1. TaMoCAs (P3m1): AM05 unit cell volume (4 atoms) 53.17 Å³
2. NaCaOsReO6 (P2_1): HSE06 hybrid DFT unit cell volume (20 atoms) 225.2 Å³
3. SnSi (F-43m): RPBE unit cell volume 228.7 Å³, number of formula units Z 4
4. ThS (Fm-3m): DFT (PBE) unit cell volume 186.8 Å³, number of formula units Z 4
5. tetragonal Na3PS4 (P-42_1c): DFT (PBE) unit cell volume 352.8 Å³, number of formula units Z 2
6. Ca32HfTi7N32 (P1): r²SCANh unit cell volume 1135 Å³, number of formula units Z 1
7. MoSSe (P6_3mc): CHGNet 0.3.0+D3(BJ) (machine-learned potential) unit cell volume 110.4 Å³, number of atoms in the cell 6, volume per atom 18.40 Å³
8. YbS2 (Pa-3): r2SCAN meta-GGA unit cell volume 280.0 Å³, number of formula units Z 4, volume per atom 23.33 Å³